monoclinic InGa2BSb3P (Cm), (010) in-plane biaxial strain of +2% by r2SCAN+D3(BJ)-ATM => avg. in-plane stress (+ = tension) 2.233 GPa